First-principles data

According to r²SCAN, elpasolite Rb₂NaErF₆ has a number of electrons in occupied 4p states per Rb atom of 6.0, an occupied Rb 4p band center relative to the valence band maximum of -6.86 eV, a number of electrons in occupied 5d states per Er atom of 1.1, an occupied Er 5d band center relative to the valence band maximum of -1.36 eV, a number of electrons in occupied 2p states per F atom of 5.7 and an occupied F 2p band center relative to the valence band maximum of -0.71 eV.

According to r²SCAN+rVV10, orthorhombic Sc₂S₃(001) deposited on trigonal Ge₂Sb₂Te₅(0001) has a work of separation (WoS) of 0.39 J m-2, a shortest nearest-neighbor distance across the interface of 3.21 angstrom and an interface dipole barrier of 0.35 eV.